{"compound": "gamma-AlCe3", "method": "DFT-r2SCAN", "reflectance at 450 nm [%]": 60, "reflectance at 550 nm [%]": 62, "reflectance at 633 nm [%]": 62, "reflectance at 650 nm [%]": 62}
{"compound": "Fe4S5", "space_group": "P4/n", "method": "r2SCAN+rVV10", "formation energy per atom [eV per atom]": -0.54}
{"compound": "Al3Cu2NiHf3", "space_group": "P-62m", "method": "DFT-r2SCAN", "interband ε2 at 0.5 eV": 45, "interband ε2 at 0.75 eV": 50, "interband ε2 at 1 eV": 39, "interband ε2 at 1.25 eV": 32, "interband ε2 at 1.5 eV": 28, "interband ε2 at 2 eV": 21}
{"compound": "Rb2TeI6", "space_group": "Fm-3m", "system": "on the r2SCAN+rVV10 structure", "method": "LAK", "theoretical lowest direct bandgap [eV]": 1.75}
{"compound": "Sn4Pb", "space_group": "I4/m", "method": "DFT-r2SCAN", "remark": "doubtful", "density of states N(E) averaged over approximately EF ± 0.2 eV [states/eV per atom]": 0.463}
{"compound": "cubic titanium trialuminide", "expt.": "TiAl3 (phase not stated): band gap = 0 eV (metallic, no gap)", "method": "DFT-HSE06", "theoretical band gap [eV]": 0.00}
{"compound": "LaIr2Ge", "space_group": "I41/amd", "method": "DFT-r2SCAN", "⟨ε2^inter⟩ (800–2500 nm)": 29}
{"compound": "Tl3Zn2MnF9", "space_group": "P-3m1", "method": "r2SCAN+U", "electron effective mass mn* (density of states) [m_0]": 1.1, "300 K effective density of conduction-band states NC [cm^-3]": 3e+19, "E(next same-spin CB) − E(lowest CB) [eV]": 0.57, "valence-band hole effective mass [m_0]": 2.6, "m*_DOS,h [m_0]": 4.2, "NV (300 K) [cm^-3]": 2.1e+20}
{"compound": "HfLiKF6", "space_group": "P-31c", "method": "DFT-HSE06", "theoretical lowest direct bandgap [eV]": 9.83, "theoretical electronic band gap Eg with SOC included [eV]": 9.77, "theoretical smallest same-k valence-to-conduction gap with SOC [eV]": 9.81}
{"compound": "cubic perovskite barium stannate", "system": "Sn vacancy defect", "method": "r2SCAN with HSE06 band edges", "unpaired-spin count for q = +3": 1, "unpaired-spin count for q = +2": 0.00, "unpaired-spin count for q = +1": 1, "unpaired-spin count for q = 0": 2, "unpaired-spin count for q = -3": 1}
{"compound": "Bi2CuTiS5", "space_group": "Cmc21", "method": "r2SCAN+rVV10", "density of states at the Fermi level [per eV per atom]": 0.30}
{"compound": "ZrSc3K3Se8", "space_group": "R-3m", "method": "r2SCAN+rVV10", "ab-plane hole mass [m_0]": 0.38, "c-axis hole mass mh,c [m_0]": 7.7}
{"compound": "Mn3Rh4Ge", "space_group": "I4/mmm", "method": "DFT-r2SCAN", "reflectance at 450 nm [%]": 46, "reflectance at 550 nm [%]": 49, "reflectance at 633 nm [%]": 52, "reflectance at 650 nm [%]": 53}
{"compound": "perovskite ErLaO3", "method": "DFT-r2SCAN", "electron polaron coupling constant α": 5.41, "electron polaron binding energy [meV]": 341, "mean longitudinal optical phonon energy [meV]": 58}
{"compound": "NbMoS2Se2", "space_group": "P-6m2", "system": "neutral Se vacancy, 24-atom cell", "method": "r2SCAN+D3(BJ)", "remark": "doubtful: the cells may differ in a second way, such as a distortion that only some of them made, so their differences needn't come from the stated change", "maximum host-atom displacement [Å]": 0.057}
{"compound": "ZnS(110) (F-43m) on GaP(110) (F-43m)", "expt.": "the interface of ZnS with GaP: valence band offset = 0.83 eV (GaP's edge is the higher)", "method": "r2SCAN+rVV10 with dielectric-dependent hybrid r2SCAN band edges", "valence band offset ΔEv (positive if lower in GaP) [eV]": -1.32}